crystal & lab value & functional & remark & result \\
\hline
Al$_{0.8125}$Ga$_{0.1875}$As$_{0.875}$P$_{0.125}$–GaAs heterointerface on a (001) GaAs substrate & - & HSE06 + spin-orbit coupling & - & electron barrier from the first layer into the second -0.142 eV; hole barrier from the first layer into the second -0.522 eV; calculated first layer's gap 1.968 eV; calculated second layer's gap 1.304 eV \\
AlAs/GaAs0.6875P0.3125 on GaAs(001) & - & HSE06 + spin-orbit coupling & - & electron barrier from the first layer into the second 0.081 eV; hole barrier from the first layer into the second -0.503 eV; calculated first layer's gap 1.971 eV; calculated second layer's gap 1.550 eV \\
Ga$_{0.5625}$In$_{0.4375}$P–Ge heterointerface on a (110) Ge substrate & - & HSE06 + spin-orbit coupling & this method failed a lab check: barrier for electrons & electron barrier from the first layer into the second -0.223 eV \\
In0.9375Al0.0625As0.5625P0.4375–InP0.5625As0.4375 heterointerface on a (001) InP0.5625As0.4375 substrate & - & HSE06 + spin-orbit coupling & - & electron barrier from the first layer into the second -0.030 eV; hole barrier from the first layer into the second 0.032 eV; calculated first layer's gap 0.873 eV; calculated second layer's gap 0.876 eV \\
PbTi$_{0.25}$Hf$_{0.75}$O$_{3}$–Ca$_{0.5}$Pb$_{0.5}$Sn$_{0.5}$Ti$_{0.5}$O$_{3}$ heterointerface on a (001) Ca$_{0.5}$Pb$_{0.5}$Sn$_{0.5}$Ti$_{0.5}$O$_{3}$ substrate & - & a dielectric-dependent hybrid + spin-orbit coupling & this method failed a lab check: barrier for electrons & electron barrier from the first layer into the second 0.728 eV \\
AlSb$_{0.875}$As$_{0.125}$–GaSb heterointerface on a (001) GaSb substrate & - & HSE06 + spin-orbit coupling & - & electron barrier from the first layer into the second -0.405 eV; hole barrier from the first layer into the second -0.514 eV; calculated first layer's gap 1.508 eV; calculated second layer's gap 0.589 eV \\
Si0.8125Ge0.1875/Ge on Si0.25Ge0.75(001) & - & HSE06 + spin-orbit coupling & - & electron barrier from the first layer into the second 0.581 eV; hole barrier from the first layer into the second -0.562 eV; calculated first layer's gap 0.684 eV; calculated second layer's gap 0.704 eV \\
GaSb–InAs heterointerface on a (001) GaSb substrate & the interface of GaSb with InAs: conduction band offset = 0.92 eV (in size), valence band offset = 0.51 eV (GaSb's edge is the higher, (001) face) & HSE06 + spin-orbit coupling & - & electron barrier from the first layer into the second -0.881 eV; hole barrier from the first layer into the second 0.555 eV; calculated first layer's gap 0.589 eV; calculated second layer's gap 0.263 eV \\
Si0.28125Ge0.71875/Si0.875Ge0.125 on Si(001) & - & HSE06 + spin-orbit coupling & - & electron barrier from the first layer into the second -0.229 eV; hole barrier from the first layer into the second 0.620 eV; calculated first layer's gap 0.630 eV; calculated second layer's gap 1.02 eV \\
BaTiO3–PbTi0.75Sn0.25O3 heterointerface on a (001) PbTi0.75Sn0.25O3 substrate & - & a dielectric-dependent hybrid + spin-orbit coupling & this method failed a lab check: barrier for electrons & electron barrier from the first layer into the second 0.017 eV \\
AlSb–Ga$_{0.9375}$Al$_{0.0625}$Sb heterointerface on a (001) GaSb substrate & - & HSE06 + spin-orbit coupling & - & electron barrier from the first layer into the second -0.401 eV; hole barrier from the first layer into the second -0.415 eV; calculated first layer's gap 1.456 eV; calculated second layer's gap 0.640 eV \\
Si0.40625Ge0.59375/Si on Si(110) & - & HSE06 + spin-orbit coupling & - & electron barrier from the first layer into the second -0.136 eV; hole barrier from the first layer into the second 0.643 eV; calculated first layer's gap 0.616 eV; calculated second layer's gap 1.123 eV \\
MgSe$_{0.5625}$S$_{0.4375}$–Zn$_{0.5}$Cd$_{0.125}$Mg$_{0.375}$Se heterointerface on a (001) InP substrate & - & HSE06 + spin-orbit coupling & - & electron barrier from the first layer into the second -0.505 eV; hole barrier from the first layer into the second -0.752 eV; calculated first layer's gap 3.729 eV; calculated second layer's gap 2.472 eV \\
Al0.0625Ga0.9375As0.8125Sb0.1875/Al0.75Ga0.25As0.875Sb0.125 on In0.5625Al0.4375P(001) & - & HSE06 + spin-orbit coupling & - & electron barrier from the first layer into the second 0.242 eV; hole barrier from the first layer into the second 0.411 eV; calculated first layer's gap 1.07 eV; calculated second layer's gap 1.72 eV \\
Si$_{0.8125}$Ge$_{0.125}$Sn$_{0.0625}$–Ge$_{0.375}$Si$_{0.625}$ heterointerface on a (110) Ge substrate & - & HSE06 + spin-orbit coupling & - & electron barrier from the first layer into the second 0.0860 eV; hole barrier from the first layer into the second -0.0500 eV; calculated first layer's gap 0.832 eV; calculated second layer's gap 0.867 eV \\
AlAs–In$_{0.0625}$Al$_{0.9375}$As$_{0.75}$P$_{0.25}$ heterointerface on a (001) GaAs substrate & - & HSE06 + spin-orbit coupling & - & electron barrier from the first layer into the second -0.054 eV; hole barrier from the first layer into the second 0.048 eV; calculated first layer's gap 1.971 eV; calculated second layer's gap 1.965 eV \\
Zn$_{0.6875}$Cd$_{0.3125}$S$_{0.8125}$Te$_{0.1875}$–Zn$_{0.5625}$Hg$_{0.4375}$S heterointerface on a (001) ZnSe substrate & - & HSE06 + spin-orbit coupling & - & electron barrier from the first layer into the second -0.689 eV; hole barrier from the first layer into the second 0.312 eV; calculated first layer's gap 2.096 eV; calculated second layer's gap 1.719 eV \\
GaP0.875As0.125–Al0.125Ga0.875As0.625P0.375 heterointerface on a (001) GaP0.875As0.125 substrate & - & HSE06 + spin-orbit coupling & - & electron barrier from the first layer into the second -0.063 eV; hole barrier from the first layer into the second -0.295 eV; calculated first layer's gap 2.149 eV; calculated second layer's gap 1.791 eV \\
AlN–GaN heterointerface on a (0001) AlN substrate & the interface of AlN with GaN: conduction band offset = 1.75 eV (in size, approximate value) & HSE06 + spin-orbit coupling & - & electron barrier from the first layer into the second -1.416 eV; calculated first layer's gap 5.636 eV; calculated second layer's gap 3.325 eV \\
GaP$_{0.8125}$As$_{0.1875}$–GaAs heterointerface on a (001) GaAs substrate & - & HSE06 + spin-orbit coupling & - & electron barrier from the first layer into the second -0.114 eV; hole barrier from the first layer into the second -0.215 eV; calculated first layer's gap 1.633 eV; calculated second layer's gap 1.304 eV \\
Al$_{0.4375}$In$_{0.5625}$As–In$_{0.6875}$Ga$_{0.3125}$As$_{0.5}$P$_{0.5}$ heterointerface on a (001) InP substrate & - & HSE06 + spin-orbit coupling & - & electron barrier from the first layer into the second -0.302 eV; hole barrier from the first layer into the second -0.0457 eV; calculated first layer's gap 1.29 eV; calculated second layer's gap 0.945 eV \\
GaAs/Al0.9375Ga0.0625As0.625P0.375 on GaAs(001) & - & HSE06 + spin-orbit coupling & - & electron barrier from the first layer into the second -0.044 eV; hole barrier from the first layer into the second 0.667 eV; calculated first layer's gap 1.304 eV; calculated second layer's gap 1.927 eV \\
BaSnO$_{3}$–LaY$_{0.75}$Sc$_{0.25}$O$_{3}$ heterointerface on a (001) BaSnO$_{3}$ substrate & - & a dielectric-dependent hybrid + spin-orbit coupling & this method failed a lab check: barrier for electrons & electron barrier from the first layer into the second 4.10 eV \\
Ge$_{0.4375}$Si$_{0.5625}$–Si$_{0.21875}$Ge$_{0.6875}$Sn$_{0.09375}$ heterointerface on a (001) Ge substrate & - & HSE06 + spin-orbit coupling & - & electron barrier from the first layer into the second 0.432 eV; hole barrier from the first layer into the second -0.318 eV; calculated first layer's gap 0.640 eV; calculated second layer's gap 0.753 eV \\
Ge$_{0.625}$Si$_{0.375}$–Sn$_{0.125}$Si$_{0.875}$ heterointerface on a (001) Si substrate & - & HSE06 + spin-orbit coupling & - & electron barrier from the first layer into the second -0.258 eV; hole barrier from the first layer into the second 0.165 eV; calculated first layer's gap 0.693 eV; calculated second layer's gap 0.600 eV \\
Al$_{0.625}$In$_{0.375}$P–Zn$_{0.375}$Mg$_{0.625}$S$_{0.5}$Se$_{0.5}$ heterointerface on a (110) Ge substrate & - & HSE06 + spin-orbit coupling & this method failed a lab check: barrier for electrons & electron barrier from the first layer into the second 0.151 eV \\
InP–Ga$_{0.125}$In$_{0.875}$As heterointerface on a (001) InAs$_{0.1875}$P$_{0.8125}$ substrate & - & HSE06 + spin-orbit coupling & - & electron barrier from the first layer into the second -0.463 eV; hole barrier from the first layer into the second -0.493 eV; calculated first layer's gap 1.320 eV; calculated second layer's gap 0.363 eV \\
β-Ga0.75Al1.25O3–β-Al1.25In0.25Ga0.5O3 heterointerface on a (001) β-Ga0.75Al1.25O3 substrate & - & a dielectric-dependent hybrid + spin-orbit coupling & - & electron barrier from the first layer into the second -0.562 eV; calculated first layer's gap 6.701 eV; calculated second layer's gap 6.085 eV \\
Zn$_{0.875}$Mg$_{0.125}$O–Zn$_{0.75}$Cd$_{0.25}$O heterointerface on a (10$\bar{1}$0) Mg$_{0.1875}$Zn$_{0.8125}$O substrate & - & HSE06 + spin-orbit coupling & - & electron barrier from the first layer into the second -0.654 eV; calculated first layer's gap 2.74 eV; calculated second layer's gap 1.92 eV \\
Ga$_{0.1875}$Al$_{0.8125}$P–GaP heterointerface on a (001) GaP substrate & - & HSE06 + spin-orbit coupling & - & electron barrier from the first layer into the second 0.488 eV; hole barrier from the first layer into the second -0.478 eV; calculated first layer's gap 2.21 eV; calculated second layer's gap 2.22 eV \\
In$_{0.3125}$Al$_{0.3125}$Ga$_{0.375}$As$_{0.5}$Sb$_{0.5}$–Al$_{0.125}$In$_{0.875}$As heterointerface on a (001) InAs substrate & - & HSE06 + spin-orbit coupling & - & electron barrier from the first layer into the second -0.575 eV; hole barrier from the first layer into the second 0.288 eV; calculated first layer's gap 0.775 eV; calculated second layer's gap 0.487 eV \\